## Sr2GaAlS5 [Cmc21]
r²SCAN results
bulk modulus: 53 GPa

## CoGeTe3 [#148], 300 K
r2SCAN+rVV10 results
median mean free path (MFP) of heat-conducting phonons: 130 nm
v_median of heat-carrying phonons: 2.4 km s⁻¹
median relaxation time τ of the heat carriers: 52 ps

## NiCrCl6 [#162]
r2SCAN+U+rVV10 results
unscreened Drude plasma frequency ħω_p: 1.43 eV
lowest principal unscreened plasma frequency: 1.19 eV
position of the lowest plasmon resonance: 0.96 eV
width of the transparent window on the high-energy side of the plasmon: 0.00 eV
solar absorptance α_s (opaque): 86 %
luminous transmittance of a 10 nm thick film: 92 %

## mixed-valence perovskite CsAuCl3
r2SCAN+rVV10 results
formation energy relative to the convex hull: 0.0 meV atom⁻¹
cohesion energy: 3.03 eV atom⁻¹
mass per unit volume: 4.98 g/cc
DFT+SOC formation energy: -1.320 eV atom⁻¹

## Ca5RhPd4 [P4/mmm]
r²SCAN results
G-modulus: 23.9 GPa
E: 63.9 GPa
negative ratio of transverse to axial strain: 0.33
mass per unit volume: 5.76 g/cc
hydrostatic bulk modulus: 64.3 GPa
universal anisotropy factor A_U: 0.53

## BaPt2Au4 [I4/mmm]
r²SCAN results
plasma energy: 3.78 eV
square root of the mean-square Fermi velocity: 5.21 ×10⁵ m/s
resistivity–mean free path product (ρλ): 19.4 ×10⁻¹⁶ Ω m²
ω_p,min: 2.61 eV
maximum plasma energy ħω_p: 4.24 eV
resistivity × MFP along the best axis: 15.9 ×10⁻¹⁶ Ω m²

## Sr3Pb2SnSe6 [#12]
r2SCAN+rVV10 results
mean Bader charge on strontium atoms: 1.49 e
mean Bader charge on lead atoms: 0.98 e
mean Bader charge on tin atoms: 0.97 e
mean Bader charge on selenium atoms: -1.23 e

## Ta6SnSb [#200], (211) face, 2 Ta termination above Ta2SnSb
r²SCAN results
E_vac − E_F: 3.90 eV

## ordered Ca0.2Sr0.8O [#12]
HSE results
calculated band gap E_g: 4.84 eV

## Rb6AuBr3Cl2 [#12]
r2SCAN+rVV10 results
volume: 38.4 Å³ per atom

## NbFeRuZn [I-4m2]
r²SCAN results
density of states at the Fermi energy: 0.66 per eV per atom

## CaMg4S5 [#12], 300 K
r²SCAN results
κ_lat: 5.9 W m⁻¹ K⁻¹
phonon thermal conductivity of the isotopically pure crystal: 6.0 W m⁻¹ K⁻¹
κ_ph with boundary scattering for 100 nm grains: 4.6 W m⁻¹ K⁻¹
lattice heat diffusivity: 2.9 mm²/s
volumetric heat capacity at constant volume: 2.01 MJ/(m³ K)
heat-capacity-weighted anharmonic linewidth (% of frequency): 1.7

## Mg2ZnWN4 [#121]
r²SCAN results
formation energy relative to the convex hull: 32 meV atom⁻¹
cohesion energy: 4.83 eV atom⁻¹
mass per unit volume: 5.82 g/cc
DFT+SOC formation energy: -0.819 eV atom⁻¹

## AgAsS2O8 [R-3]
r²SCAN results
volume: 12.2 Å³ per atom

## Ba2InUO6 [#87]
r2SCAN+U results
formation energy relative to the convex hull: 0.0 meV atom⁻¹
mass per unit volume: 7.62 g/cc

## Bi4GeTe6S [#164]
r2SCAN+rVV10 results
mean Bader charge on bismuth atoms: 0.85 e
mean Bader charge on germanium atoms: 0.48 e
mean Bader charge on tellurium atoms: -0.48 e
mean Bader charge on sulfur atoms: -1.00 e

## Mn2FeSn3 [#65]
r²SCAN results
mass per unit volume: 7.44 g/cc

## ordered Ga0.25Al0.75N [#8], Ho_Ga
r2SCAN with HSE06 band edges results
remark: 4f levels left out
(+/0) thermodynamic transition level above the valence band edge: 0.36 eV
(+/0) thermodynamic transition level below the conduction band edge: 4.52 eV

## Mg6GeO8 [#225]
r²SCAN results
lowest zone-center optical phonon frequency (negative if imaginary): 211.4 1/cm
average lattice thermal conductivity at 300 K: 15.35 W m⁻¹ K⁻¹
lattice thermal conductivity (κ_xx + κ_yy + κ_zz)/3 at 300 K with one isotope per element: 15.80 W m⁻¹ K⁻¹

## Li3SrMnN3 [#148], (0001) face, 3 Li termination above 3 N
r²SCAN results
γ_surf: 0.59 J m⁻²

## ScCuGe [#62]
r²SCAN results
real part of the dielectric function at 633 nm: 4.4
imaginary permittivity ε″ at 633 nm: 23

## diamond cubic Si, nearest-neighbor Al_Si–As_Si pair
HSE results
complex binding energy (positive means attraction) for (Al_Si–As_Si)^0 from Al_Si^- + As_Si^+: 0.82 eV

## PdPtAuBi [#216]
r²SCAN results
interband imaginary permittivity ε″ at 3 eV: 11
interband imaginary permittivity ε″ at 5 eV: 8.0

## Ti2Ni3CuAl2 [#156], Ag_Ni (next to 3 Al, 1 Cu, 3 Ni and 4 Ti), 1 of 12 replaced
GGA-PBEsol results
substitution energy: 1.44 eV

## HfIr/a-HfSiO4 interface
r2SCAN with HSE06 band edges results
remark: a learned potential made the glass; doubtful
p-SBH: 4.54 eV

## P21/c Co2Al9(101) on R3m InSe(0001)
r2SCAN+rVV10 with HSE06 band edges results
remark: this method failed a lab check: a barrier's change between two metals on one substrate
n-SBH: 0.48 eV
p-SBH: 0.64 eV

## AlNbCN [#156]
HSE results
calculated band gap E_g: 0.00 eV

## MgMnSe2 [P4/nmm], 2 + 2 superlattice
GGA-PBEsol results
remark: not the ground state
volume: 19.6 Å³ per atom

## Na2Pt(OH)6 [P-3]
r2SCAN+rVV10 results
mean Bader charge on sodium atoms: 0.89 e
mean Bader charge on platinum atoms: 1.63 e
mean Bader charge on oxygen atoms: -1.16 e
mean Bader charge on hydrogen atoms: 0.59 e

## K2HgZn2SiTe6 [C2/c]
r²SCAN results
calculated band gap E_g: 1.39 eV

## MnNbF6 [#2]
r2SCAN+U results
∂E_g/∂p: 0.1 meV/GPa
calculated ∂E_g/∂(ln V): 0.00 eV
calculated hydrostatic deformation potential of the lowest direct gap (dE/d ln V): -0.04 eV
normalized volume derivative of the magnetic moment, (V/M)(dM/dV): 0.00
hydrostatic bulk modulus: 8.9 GPa

## Y3HfAl8 [#156], cell parameters taken from Sc3HfAl8
r2SCAN+SOC results
N(E) within ~0.4 eV of E_F: 0.446 states/eV per atom